Computed values

According to r²SCAN, orthorhombic Np2O(PO4)2 (space group Cmce, No. 64) has an electron density of states mass of 6.2 m_e, an effective density of conduction states at 300 K of 3.8e+20 per cm³, a distance to the next conduction band of its spin of 0.00 eV, a distance to the conduction bottom of the other spin of 0.81 eV, a hole mass of 8.3 m_e and a hole density of states mass of 12 m_e.
According to r2SCAN+rVV10, tetragonal Cs2NaMg2H7 (space group I4/mmm, No. 139) has an electron density of states mass of 2.9 m_e, an effective density of conduction states at 300 K of 1.2e+20 per cm³, a distance to the next conduction band of 0.22 eV, a hole mass of 1.1 m_e, a hole density of states mass of 3.6 m_e and an effective density of valence states at 300 K of 1.7e+20 per cm³.
According to r²SCAN, orthorhombic hexaboron monoxide (space group Cmcm, No. 63) has an electron density of states mass of 0.35 m_e, an effective density of conduction states at 300 K of 5.2e+18 per cm³, a distance to the next conduction band of 1.73 eV, a hole mass of 0.59 m_e, a hole density of states mass of 0.97 m_e and an effective density of valence states at 300 K of 2.4e+19 per cm³.
At the r²SCAN level, rhombohedral SrLa2SnO6 (space group R3, No. 146) shows an electron density of states mass of 0.58 m_e, an effective density of conduction states at 300 K of 1.1e+19 per cm³, a distance to the next conduction band of 0.92 eV, a hole mass of 2.8 m_e, a hole density of states mass of 6.1 m_e and an effective density of valence states at 300 K of 3.8e+20 per cm³.
According to r2SCAN+U+rVV10, Rb6MnCl8 (space group Fm-3m) has an electron density of states mass of 0.32 m_e, an effective density of conduction states at 300 K of 4.4e+18 per cm³, a distance to the next conduction band of its spin of 1.78 eV, a distance to the conduction bottom of the other spin of 0.20 eV, a hole mass of 46 m_e and a hole density of states mass of 14 m_e.
According to r2SCAN+U, monoclinic YFeGe2O7 (space group C2/m, No. 12) has an electron density of states mass of 28 m_e, an effective density of conduction states at 300 K of 3.7e+21 per cm³, a distance to the next conduction band of its spin of 0.00 eV, a hole mass of 12 m_e, a hole density of states mass of 9.9 m_e and an effective density of valence states at 300 K of 7.8e+20 per cm³.
According to r2SCAN+rVV10, tetragonal NaTlCl4 (space group I4_1/a, No. 88) has an electron density of states mass of 0.51 m_e, an effective density of conduction states at 300 K of 9.1e+18 per cm³, a distance to the next conduction band of 0.97 eV, a hole mass of 5.3 m_e, a hole density of states mass of 13 m_e and an effective density of valence states at 300 K of 1.2e+21 per cm³.
At the r²SCAN level, Tl2Al2O(PO4)2 (space group P-1) shows an electron density of states mass of 2.0 m_e, an effective density of conduction states at 300 K of 7.1e+19 per cm³, a distance to the next conduction band of 0.92 eV, a hole mass of 4.1 m_e, a hole density of states mass of 6.7 m_e and an effective density of valence states at 300 K of 4.4e+20 per cm³.
According to r2SCAN+U, monoclinic BaCoWO6 (space group C2, No. 5) has an electron density of states mass of 13 m_e, an effective density of conduction states at 300 K of 1.2e+21 per cm³, a distance to the next conduction band of its spin of 0.02 eV, a hole mass of 5.2 m_e, a hole density of states mass of 4.2 m_e and an effective density of valence states at 300 K of 2.1e+20 per cm³.
According to r2SCAN+U+rVV10, KLiCrCl6 (space group C2) has an electron density of states mass of 6.0 m_e, an effective density of conduction states at 300 K of 3.7e+20 per cm³, a distance to the next conduction band of its spin of 2.28 eV, a distance to the conduction bottom of the other spin of 2.68 eV, a hole mass of 6.7 m_e and a hole density of states mass of 5.0 m_e.
At the r2SCAN+rVV10 level, K3NpPu3Te8 (space group R-3m) shows an electron density of states mass of 6.5 m_e, an effective density of conduction states at 300 K of 4.2e+20 per cm³, a distance to the next conduction band of its spin of 0.00 eV, a distance to the conduction bottom of the other spin of 0.29 eV, a hole mass of 3.9 m_e and a hole density of states mass of 4.0 m_e.
At the r²SCAN level, monoclinic NaVCl2F4 (space group C2/m, No. 12) shows an electron density of states mass of 14 m_e, an effective density of conduction states at 300 K of 1.3e+21 per cm³, a distance to the next conduction band of 0.00 eV, a hole mass of 5.5 m_e, a hole density of states mass of 11 m_e and an effective density of valence states at 300 K of 9.2e+20 per cm³.
According to r²SCAN, cubic ErPtSb (space group F-43m, No. 216) has an electron density of states mass of 0.050 m_e, an effective density of conduction states at 300 K of 2.8e+17 per cm³, a distance to the next conduction band of 1.24 eV, a hole mass of 0.22 m_e, a hole density of states mass of 0.76 m_e and an effective density of valence states at 300 K of 1.7e+19 per cm³.
According to r²SCAN, monoclinic Rb2Pt(H2O2)(CN)4 (space group C2/c, No. 15) has an electron density of states mass of 1.9 m_e, an effective density of conduction states at 300 K of 6.8e+19 per cm³, a distance to the next conduction band of 2.32 eV, a hole mass of 0.57 m_e, a hole density of states mass of 4.2 m_e and an effective density of valence states at 300 K of 2.2e+20 per cm³.
According to r2SCAN+rVV10, monoclinic C13H10ClI2N (space group C2/c, No. 15) has an electron density of states mass of 3.6 m_e, an effective density of conduction states at 300 K of 1.7e+20 per cm³, a distance to the next conduction band of 0.11 eV, a hole mass of 2.9 m_e, a hole density of states mass of 8.4 m_e and an effective density of valence states at 300 K of 6.1e+20 per cm³.
According to r2SCAN+rVV10, monoclinic Re2NS2Cl11 (space group C2/c, No. 15) has an electron density of states mass of 10 m_e, an effective density of conduction states at 300 K of 8.3e+20 per cm³, a distance to the next conduction band of its spin of 0.00 eV, a hole mass of 40 m_e, a hole density of states mass of 20 m_e and an effective density of valence states at 300 K of 2.2e+21 per cm³.
At the r2SCAN+rVV10 level, monoclinic C11H16BrN (space group P2_1, No. 4) shows an electron density of states mass of 5.9 m_e, an effective density of conduction states at 300 K of 3.6e+20 per cm³, a distance to the next conduction band of 0.00 eV, a hole mass of 17 m_e, a hole density of states mass of 11 m_e and an effective density of valence states at 300 K of 9.1e+20 per cm³.
At the r2SCAN+U level, Fe3(PO4)2·4H2O (space group P21/c) shows an electron density of states mass of 9.0 m_e, an effective density of conduction states at 300 K of 6.8e+20 per cm³, a distance to the next conduction band of its spin of 0.05 eV, a hole density of states mass of 24 m_e, an effective density of valence states at 300 K of 3e+21 per cm³ and a distance to the next valence band of its spin of 0.13 eV.
At the r²SCAN level, monoclinic MgAl6O10 (space group Cm, No. 8) shows an electron density of states mass of 0.72 m_e, an effective density of conduction states at 300 K of 1.5e+19 per cm³, a distance to the next conduction band of 0.86 eV, a hole mass of 8.0 m_e, a hole density of states mass of 8.2 m_e and an effective density of valence states at 300 K of 5.9e+20 per cm³.
According to r²SCAN, hexagonal KCr3Te3 (space group P6_3/m, No. 176) has an electron density of states mass of 2.0 m_e, an effective density of conduction states at 300 K of 7.2e+19 per cm³, a distance to the next conduction band of its spin of 0.08 eV, a hole mass of 2.1 m_e, a hole density of states mass of 3.0 m_e and an effective density of valence states at 300 K of 1.3e+20 per cm³.
According to r²SCAN, Pr2O2BrCl (space group P4mm) has an electron density of states mass of 0.53 m_e, an effective density of conduction states at 300 K of 9.8e+18 per cm³, a distance to the next conduction band of 0.31 eV, a hole mass of 1.8 m_e, a hole density of states mass of 4.2 m_e and an effective density of valence states at 300 K of 2.2e+20 per cm³.
At the r2SCAN+rVV10 level, SrAu2S2 (space group I41/amd) shows an electron density of states mass of 0.79 m_e, an effective density of conduction states at 300 K of 1.8e+19 per cm³, a distance to the next conduction band of 0.00 eV, a hole mass of 0.63 m_e, a hole density of states mass of 1.2 m_e and an effective density of valence states at 300 K of 3.4e+19 per cm³.
According to r2SCAN+rVV10, tetragonal RbTcO2F4 (space group P-42_1m, No. 113) has an electron density of states mass of 31 m_e, an effective density of conduction states at 300 K of 4.4e+21 per cm³, a distance to the next conduction band of 0.00 eV, a hole mass of 35 m_e, a hole density of states mass of 29 m_e and an effective density of valence states at 300 K of 3.9e+21 per cm³.
At the r²SCAN level, monoclinic PrCuS2 (space group P2_1/c, No. 14) shows an electron density of states mass of 0.52 m_e, an effective density of conduction states at 300 K of 9.5e+18 per cm³, a distance to the next conduction band of 0.82 eV, a hole mass of 0.71 m_e, a hole density of states mass of 0.92 m_e and an effective density of valence states at 300 K of 2.2e+19 per cm³.
According to r2SCAN+rVV10, Cs2Cu2AuI6 (space group C2/m) has an electron density of states mass of 3.4 m_e, an effective density of conduction states at 300 K of 1.6e+20 per cm³, a distance to the next conduction band of its spin of 1.59 eV, a hole mass of 2.5 m_e, a hole density of states mass of 4.4 m_e and an effective density of valence states at 300 K of 2.3e+20 per cm³.
At the r²SCAN level, NaLi3Mg4F12 (space group Im-3) shows an electron density of states mass of 0.60 m_e, an effective density of conduction states at 300 K of 1.2e+19 per cm³, a distance to the next conduction band of 3.60 eV, a hole mass of 9.8 m_e, a hole density of states mass of 16 m_e and an effective density of valence states at 300 K of 1.6e+21 per cm³.
At the r²SCAN level, CdZn2(BO3)2 (space group P1) shows an electron density of states mass of 0.41 m_e, an effective density of conduction states at 300 K of 6.6e+18 per cm³, a distance to the next conduction band of 3.18 eV, a hole mass of 2.1 m_e, a hole density of states mass of 2.7 m_e and an effective density of valence states at 300 K of 1.1e+20 per cm³.
According to r2SCAN+U, trigonal RbNiFeF6 (space group P312, No. 149) has an electron density of states mass of 21 m_e, an effective density of conduction states at 300 K of 2.3e+21 per cm³, a distance to the next conduction band of its spin of 0.01 eV, a distance to the conduction bottom of the other spin of 2.00 eV, a hole mass of 44 m_e and a hole density of states mass of 23 m_e.
At the r2SCAN+U level, NiTh(PO4)2 (space group P-3m1) shows an electron density of states mass of 20 m_e, an effective density of conduction states at 300 K of 2.3e+21 per cm³, a distance to the next conduction band of its spin of 0.00 eV, a hole mass of 2.5 m_e, a hole density of states mass of 3.8 m_e and an effective density of valence states at 300 K of 1.9e+20 per cm³.
According to r²SCAN, monoclinic Na5AgGe2S7 (space group C2/c, No. 15) has an electron density of states mass of 0.39 m_e, an effective density of conduction states at 300 K of 6e+18 per cm³, a distance to the next conduction band of 0.41 eV, a hole mass of 3.4 m_e, a hole density of states mass of 3.8 m_e and an effective density of valence states at 300 K of 1.9e+20 per cm³.
According to r2SCAN+U, monoclinic PbAc2NiO6 (space group C2/m, No. 12) has an electron density of states mass of 0.43 m_e, an effective density of conduction states at 300 K of 7.1e+18 per cm³, a distance to the next conduction band of its spin of 1.10 eV, a hole mass of 0.96 m_e, a hole density of states mass of 2.1 m_e and an effective density of valence states at 300 K of 7.7e+19 per cm³.
At the r2SCAN+rVV10 level, rhombohedral KAcS2 (space group R-3m, No. 166) shows an electron density of states mass of 1.4 m_e, an effective density of conduction states at 300 K of 4.3e+19 per cm³, a distance to the next conduction band of 2.07 eV, a hole mass of 3.2 m_e, a hole density of states mass of 6.5 m_e and an effective density of valence states at 300 K of 4.2e+20 per cm³.